[r²SCAN+rVV10] tetragonal Hf3Se2 (hafnium selenide) [I4/mmm]: energy above hull = 39 meV/atom, cohesive energy = 6.18 eV/atom, states at Fermi level = 0.30 per eV per atom, unenhanced Sommerfeld coefficient = 3.55 mJ/(mol K²), density = 10.91 g/cm³, formation energy with spin-orbit coupling = -1.082 eV/atom
[PBEsol+DMFT] orthorhombic Pt-Ni compound PtNi5 [Cmmm]: electronic heat capacity coefficient γ = 87.30 mJ/(mol K²)
[harmonic phonons (r²SCAN+U, with PBEsol+U's Born charges)] orthorhombic NiLaB3O7 [Cmme]: ratio of the lowest phonon gap's upper edge to its lower (1 if there is no gap) by r2SCAN+U = 1, zero-point energy by r2SCAN+U = 105.2 meV per atom, vibrational entropy at 298 K by r2SCAN+U = 143 J/(mol K), harmonic heat capacity at 298 K by r2SCAN+U = 173 J/(mol K)
[DFT-r2SCAN] tetragonal Sr2Pt4ZnSb3 (strontium platinum zinc antimonide) [P-4m2]: energy above hull = 15 meV/atom, cohesive energy = 4.40 eV/atom, states at Fermi level = 0.38 per eV per atom, unenhanced Sommerfeld coefficient = 9.0 mJ/(mol K²), density = 10.3 g/cm³, formation energy with spin-orbit coupling = -0.830 eV/atom
[PBEsol+DMFT] orthorhombic Ta-V-Co compound TaVCo6 [Pmm2]: electronic heat capacity coefficient γ = 56.984 mJ/(mol K²)
[PBEsol+DMFT] cubic V-Co compound V7Co [Im-3m]: electronic heat capacity coefficient γ = 32.544 mJ/(mol K²)
[DFT-r2SCAN] cubic Zr4N (zirconium nitride) [Pm-3m]: energy above hull = 43 meV/atom, cohesive energy = 6.30 eV/atom, states at Fermi level = 0.82 per eV per atom, unenhanced Sommerfeld coefficient = 9.60 mJ/(mol K²), density = 6.63 g/cm³
[r²SCAN+rVV10] orthorhombic BaMg2Se3 (barium magnesium selenide) [Immm]: vibrational entropy (50 K) = 31.2 J/(mol K), vibrational entropy (100 K) = 85.8 J/(mol K), vibrational entropy (200 K) = 168.6 J/(mol K), vibrational entropy (298 K) = 223.8 J/(mol K), vibrational entropy (600 K) = 325.8 J/(mol K), vibrational entropy (1000 K) = 401.4 J/(mol K)
[DFT-r2SCAN] full-Heusler SnHfRu2: isochoric heat capacity (50 K) = 23.2 J/(mol K), isochoric heat capacity (100 K) = 62.8 J/(mol K), isochoric heat capacity (200 K) = 88.0 J/(mol K), isochoric heat capacity (298 K) = 94.0 J/(mol K), isochoric heat capacity (600 K) = 98.4 J/(mol K), isochoric heat capacity (1000 K) = 99.2 J/(mol K)
[r²SCAN+rVV10] Bi3P [R3m]: energy above hull = 99 meV/atom, cohesive energy = 2.70 eV/atom, states at Fermi level = 0.09 per eV per atom, unenhanced Sommerfeld coefficient = 0.88 mJ/(mol K²), density = 9.00 g/cm³, formation energy with spin-orbit coupling = 0.132 eV/atom
[r²SCAN+rVV10] monoclinic C7H7CoNO6 [C2/c]: vibrational entropy (50 K) = 22 J/(mol K), vibrational entropy (100 K) = 70 J/(mol K), vibrational entropy (200 K) = 169 J/(mol K), vibrational entropy (298 K) = 253 J/(mol K), vibrational entropy (600 K) = 469 J/(mol K), vibrational entropy (1000 K) = 678 J/(mol K)
[first-order quasi-harmonic phonons in HSE06 (with r²SCAN's k-mesh correction)] zinc-blende Ge0.5Si0.5 [F-43m]: Reuss bulk modulus at 300 K by HSE06 = 83.4 GPa, mean linear thermal expansion from 300 to 1000 K by HSE06 = 4.9 10⁻⁶/K, mean linear thermal expansion at 300 K by HSE06 = 4.0 10⁻⁶/K, mean Grüneisen parameter at 300 K by HSE06 = 0.62, heat capacity at constant pressure at 300 K by HSE06 = 21.4 J/(mol K), thermal pressure coefficient at 300 K by HSE06 = 1.02 MPa/K